Calculated properties

At the MACE-MPA-0 (machine-learned potential) level, CoAgCu3 [R3m, no. 160] ((0001) in-plane biaxial strain of -2%) shows an energy relative to the unstrained cell of 9.619 meV/atom and a mean in-plane stress, positive in tension of -6.173 GPa. At the r²SCAN level, Fe6IrGe [P4/mmm, no. 123] shows a site moments (Ir) of 0.96 μB and a site moments (Ge) of -0.07 μB. According to HSE, Cd2Ni(BF4)2F6 [P-3, no. 147] has a calculated least direct gap of 4.15 eV and a calculated band gap with spin-orbit coupling of 4.10 eV. According to r2SCAN+rVV10, Y4IrTeSe2 [P2/m, no. 10] has a resistivity times mean free path along worst axis of 106 ×10⁻¹⁶ Ω m².